formula & symmetry & theory & Δa/a (%) per 1% ΔV/V & relative change in cell parameter c (%) for a relative volume change of 1% \\
\hline
Ba$_{4}$Sc$_{3}$O$_{10}$ & I4/mmm, tetragonal & DFT (r2SCAN) & 0.33 & 0.34 \\